Simulation summary

At the PET-MAD-S 1.6+D3(BJ) (machine-learned potential) level, Li2MgCdSb2 (P-4m2) shows a G_VRH of 28.49 GPa, a VRH Young's modulus of 69.55 GPa, an elastic tensor component C11 of 82.20 GPa, an elastic tensor component C12 of 15.44 GPa, an elastic tensor component C13 of 26.67 GPa and an elastic tensor component C33 of 71.29 GPa. According to PET-OMat-S (machine-learned potential), CsK2I3 (P-3m1) has a G_VRH of 4.79 GPa, a VRH Young's modulus of 12.30 GPa, an elastic tensor component C11 of 15.37 GPa, an elastic tensor component C12 of 5.50 GPa, an elastic tensor component C13 of 7.46 GPa and an elastic tensor component C33 of 13.89 GPa. At the PET-MAD-S 1.6 (machine-learned potential) level, CaYPd2Sn2 (P-3m1) shows a G_VRH of 34.47 GPa, a VRH Young's modulus of 86.82 GPa, an elastic tensor component C11 of 157.9 GPa, an elastic tensor component C12 of 77.72 GPa, an elastic tensor component C13 of 28.06 GPa and an elastic tensor component C33 of 55.83 GPa. At the MACE-MPA-0 (machine-learned potential) level, ordered Ni3Si0.5Ge0.5 (Fm-3m) shows a G_VRH of 89.14 GPa, a VRH Young's modulus of 232.6 GPa, a Γ-point frequency of the computational cell's topmost phonon branch of 303.7 cm^-1, an E_mix (ref. Ni3Si and Ni3Ge, both Pm-3m) of 5.883 meV atom⁻¹, a polycrystalline Poisson's ratio ν (Hill average) of 0.304 and a vL (polycrystal) of 6.122 km/s. According to PBEsol, Cs3SO4F (I4/mcm) has a G_VRH of 13.01 GPa, a VRH Young's modulus of 33.74 GPa, an elastic tensor component C11 of 38.71 GPa, an elastic tensor component C12 of 19.51 GPa and an elastic tensor component C13 of 21.10 GPa. According to PET-MAD-S 1.6 (machine-learned potential), ordered Mg0.2Hg0.8Se (I-4m2) has a G_VRH of 13.18 GPa, a VRH Young's modulus of 36.11 GPa, an elastic tensor component C11 of 68.76 GPa, an elastic tensor component C12 of 28.80 GPa, an elastic tensor component C13 of 41.82 GPa and an elastic tensor component C33 of 53.94 GPa. At the r2SCAN level, Li2BaSrP2 (C2/m) shows a G_VRH of 34.65 GPa, a VRH Young's modulus of 82.52 GPa, a polycrystalline Poisson's ratio ν (Hill average) of 0.191, a vL (polycrystal) of 5.114 km/s, a transverse acoustic velocity vT in polycrystalline form of 3.162 km/s and a θD from elastic constants of 359.8 K. At the PET-MAD-S 1.6 (machine-learned potential) level, RuPtGa2 (P4/mmm) shows a G_VRH of 83.20 GPa, a VRH Young's modulus of 219.2 GPa, an elastic tensor component C11 of 303.4 GPa, an elastic tensor component C12 of 143.2 GPa, an elastic tensor component C13 of 154.1 GPa and an elastic tensor component C33 of 291.7 GPa. At the EAM (force field) level, Co3Cu2Al (C2/m) (remark: doubtful: it relaxed to a cell whose proportions differ from the given one's by over 8%) shows a G_VRH of 40.18 GPa, a VRH Young's modulus of 106.0 GPa, a polycrystalline Poisson's ratio ν (Hill average) of 0.320, a vL (polycrystal) of 4.480 km/s, a transverse acoustic velocity vT in polycrystalline form of 2.306 km/s and a θD from elastic constants of 334.7 K. At the r2SCAN level, In3AlNAs3 (P3m1) shows a G_VRH of 31.01 GPa, a VRH Young's modulus of 81.17 GPa, an elastic tensor component C11 of 110.6 GPa, an elastic tensor component C12 of 52.17 GPa, an elastic tensor component C13 of 42.42 GPa and an elastic tensor component C33 of 142.9 GPa. According to PBEsol, CdSn3Te4 (Pm-3m) has a G_VRH of 26.96 GPa, a VRH Young's modulus of 68.50 GPa, an E_mix (ref. SnTe and CdTe, both Fm-3m) of -4.120 meV atom⁻¹, a polycrystalline Poisson's ratio ν (Hill average) of 0.270, a vL (polycrystal) of 3.552 km/s and a transverse acoustic velocity vT in polycrystalline form of 1.993 km/s. According to SevenNet-0 (machine-learned potential), YGaAl2N4 (C2/m) has a G_VRH of 56.95 GPa, a VRH Young's modulus of 152.0 GPa, a polycrystalline Poisson's ratio ν (Hill average) of 0.334, a vL (polycrystal) of 6.596 km/s, a transverse acoustic velocity vT in polycrystalline form of 3.290 km/s and a θD from elastic constants of 500.3 K.